Calculated properties

Crystal	Space group	System	Method	Remark	Result	experimental value
nickel hydrogencyanamide	#58	at 300 K	r²SCAN	-	isochoric heat capacity 2.31 MJ/(m³ K)	-
NiSeO2	P1	-	r2SCAN+U	-	distance to the next valence band of its spin 0.47 eV	-
Cs1 Ho1 I6 Li2	#148	-	r2SCAN+rVV10	4f levels left out	energy above hull 29 meV/atom; density 4.08 g/cm³; formation energy with spin-orbit coupling -1.517 eV/atom	-
ordered RuI<sub>2.5</sub>Br<sub>0.5</sub>	#38	-	r2SCAN+rVV10	-	states at the Fermi level 0.15 per eV per atom	-
Au2 O4 Zn1	#70	-	r²SCAN	-	energy above competing phases 113 meV/atom	-
Bi1 La1 O8 V2	#119	-	r²SCAN	signs depend on the cell's orientation	piezoelectric strain coefficient (d15) 22.2 pC/N; piezoelectric strain coefficient (d31) 10.8 pC/N	-
In1 N1 Ti2	#164	-	r²SCAN	-	density 6.35 g/cm³; cohesive energy 5.19 eV/atom; states at Fermi level 0.69 per eV per atom	In1 N1 Ti2 (P63/mmc): density 6.54 g/cm³ (theoretical density from lattice parameters)
P-6m2 WC(10-10) on Pm-3m Sc3InN(100)	-	-	r2SCAN+rVV10	-	work of separation 3.74 J/m²; shortest distance across 2.27 Å; contact potential 2.15 eV	-
Au1 Bi3 O6	#36	-	r²SCAN	-	electron density of states mass 1.0 m_e; effective density of conduction states at 300 K 2.6e+19 per cm³; distance to the next conduction band 0.26 eV; hole mass 3.6 m_e; hole density of states mass 3.4 m_e; effective density of valence states at 300 K 1.6e+20 per cm³	-
sodium monouranate	#55	-	r2SCAN+rVV10	-	shear modulus 39 GPa; Young's modulus 99 GPa	-
Nb2Mo2O11	R-3m	-	MACE-MPA-0+D3(BJ) (machine-learned potential)	-	shear modulus (Hill average) 28.76 GPa; Young's modulus (Hill average) 72.78 GPa; elastic constant C11 131.3 GPa; elastic constant C12 45.49 GPa; elastic constant C13 28.83 GPa; elastic constant C33 52.13 GPa	-
Cu1 F6 Re1	#2	-	r²SCAN	-	net moment 0.0 μB/atom	-
F4 Ga2 O1	#9	temperature: 300	Boltzmann equation in PET-MAD, on a structure that the potential relaxed and DFT didn't	-	mean lattice thermal conductivity at 300 K by the Boltzmann equation in a learned potential 5.70 W/(m K); lattice thermal conductivity in its best direction at 300 K by the Boltzmann equation in a learned potential 6.76 W/(m K); lattice thermal conductivity in its worst direction at 300 K by the Boltzmann equation in a learned potential 4.84 W/(m K); ratio of the best direction's lattice thermal conductivity to the worst's at 300 K by the Boltzmann equation in a learned potential 1.40; mean lattice thermal conductivity with one isotope of each element at 300 K by the Boltzmann equation in a learned potential 5.72 W/(m K); mean width of the phonons, as a share of their frequency, at 300 K by the Boltzmann equation in a learned potential 2.10 %	-
Bi1 O4 Y1	#88	-	r²SCAN	-	strongest infrared line 566 cm-1; strongest infrared line's intensity 1254 km/mol; total infrared intensity 4653 km/mol; highest polar longitudinal frequency 651 cm-1	-
(001)-oriented Al2 Ni1 Y1 surface	#63	Al-terminated, with YNi beneath	r²SCAN	-	outer atoms move out from slab middle (Al) -0.12 Å	-
ordered Zn<sub>0.25</sub>Cd<sub>0.75</sub>S<sub>0.25</sub>Te<sub>0.75</sub>	#156	-	PBEsol	-	energy of formation -0.4 eV/atom	-
Ga1 Ir1 Pd1 Zn1	#216	-	HSE06	-	density of states within about 0.2 eV of the Fermi level 0.309 states/eV per atom; mean Fermi velocity 7.317 10⁵ m/s	-
Sr2CuZn4Ge3	P-4m2	-	r²SCAN	-	elastic constant (C11) 121 GPa; elastic constant (C13) 49.9 GPa; elastic constant (C33) 111 GPa; elastic constant (C66) 32.5 GPa	-
Al3 Hf9 Li3 Ni3 Pd5 Pt1 Sn6	#8	-	r²SCAN	-	energy above competing phases 32 meV/atom	-
film of orthorhombic YGe(010) on trigonal MgCl<sub>2</sub>(0001), lattice match 2	-	-	r2SCAN+rVV10	-	shortest distance across 3.11 Å; interface dipole 0.696 eV	-
yttrium aluminum monoclinic	#14	-	HSE06	-	calculated least direct gap 6.09 eV	-
Mn3TiO8	P63mc	-	r2SCAN+U	-	other spins edge below the valence band top 0.35 eV; other spins edge above the conduction band bottom 0.36 eV	-
C34H20F4O2	P-1	at 1.5 GPa	r2SCAN+rVV10	doubtful	hole mass (harmonic mean over directions) 1.499 m_e	-
2H-MoS2	P63/mmc	P on S's site next to Re on Mo's site	HSE06	the donor level of Re_Mo is probably too deep	binding energy (positive if they attract) (P_S(-1) + Re_Mo(+1) → P_S–Re_Mo(0)) 0.71 eV	-